Calculated properties

At the HSE06 level, a Se-site vacancy in beta-GeSe2 (space group P21/c, No. 14) (site 4e at 0.17 0.02 0.19) (remark: further charges may be stable) shows a zero-phonon line for hole capture in charge state -1 of 2.10 eV, a relaxation energy E_rel (hole capture, initial charge -1) of 0.66 eV, an average phonon energy ⟨ħω⟩ for hole trapping at a defect of charge -1 of 17 meV, a lower limit of the Huang-Rhys parameter for hole capture at q = -1 of 39.4, a classical barrier for nonradiative hole capture in charge state -1 of 0.80 eV and a vertical emission energy for radiative hole capture by the -1 state of 1.44 eV.

At the r2SCAN with HSE06 band edges level, Si-site Al in Ag2 Be1 S4 Si1 (space group I-4, No. 82) shows an ε(1-/0) − Ev of 0.21 eV and an Ec − ε(1-/0) of 3.17 eV.

According to r2SCAN+U, Mn1 O4 P1 Rb1 (space group P21, No. 4) has an energy offset ΔE to the next same-spin valence band of 0.38 eV.

At the r2SCAN level, Ga3 Sc2 Zn2 (space group Cmcm, No. 63) shows a number of electrons in occupied 3d states per Sc atom of 1.9, a band center ε_3d − EF of occupied Sc states of -1.73 eV, a number of electrons in occupied 3d states per Zn atom of 9.9, a band center ε_3d − EF of occupied Zn states of -7.86 eV, a number of electrons in occupied 4s states per Ga atom of 1.2 and a band center ε_4s − EF of occupied Ga states of -7.08 eV.

According to r2SCAN+rVV10, Si(NH3)2F4 (space group P21/c) has an elastic constant C11 of 51.7 GPa, an elastic constant C12 of 27.1 GPa, an elastic constant C13 of 7.0 GPa, an elastic constant C22 of 59.0 GPa, an elastic constant C23 of 21.5 GPa and an elastic constant C33 of 14.2 GPa.

At the HSE06 level, a defect pair of Ga-site Sc and Ga-site Be in Ga1 N1 shows a binding energy Eb (Be_{Ga}^× + Sc_{Ga}^× ⇌ (Be_{Ga}–Sc_{Ga})^×, positive means attraction) of 0.13 eV and a binding energy Eb (Be_{Ga}′ + Sc_{Ga}^× ⇌ (Be_{Ga}–Sc_{Ga})′, positive means attraction) of 0.07 eV.

At the r2SCAN, from the Fermi surface level, Cu3Au-type LiAu3 shows an average plasma frequency ωp of 6.65 eV.

According to r2SCAN+U, Cd1 Mn2 O4 (space group I41/amd, No. 141) has a lattice vibrational free energy at 50 K of 64 meV per atom, a lattice vibrational free energy at 100 K of 62 meV per atom, a lattice vibrational free energy at 200 K of 53 meV per atom, a lattice vibrational free energy at 298 K of 36 meV per atom, a lattice vibrational free energy at 600 K of -53 meV per atom and a lattice vibrational free energy at 1000 K of -226 meV per atom.